Computed values

Calculations on nitrogen substituting for oxygen in BaSn2O2(OH)2 (No. 11) (2e site (0.79, 0.25, 0.71)) with r2SCAN+rVV10 with HSE06 band edges (remark: further charges may be stable) yield a transition level above valence band (0/-1) of 0.83 eV and a transition level below conduction band (0/-1) of 1.82 eV.